Calculated properties

* Y₃LiNa₂Se₆ (space group C2/m, #12): r2SCAN+rVV10 square root of the per-axis mean-square displacement (MSD) of Na at 0 K 0.070 Å, square root of the per-axis mean-square displacement (MSD) of Li at 0 K 0.132 Å, square root of the per-axis mean-square displacement (MSD) of Y at 0 K 0.041 Å, square root of the per-axis mean-square displacement (MSD) of Se at 0 K 0.043 Å
* HoCa₃Sb₃ (space group Cc, #9): r2SCAN+rVV10 m_e* 1.30 mₑ
* ZnNa₂Cl₂Br₂ (space group Cmmm, #65): HSE06 volume 25.8 Å^3/atom
* GaPt₂PdSc₄ (space group R3̄m, #166): MACE-MPA-0 (machine-learned potential) bulk modulus 108 GPa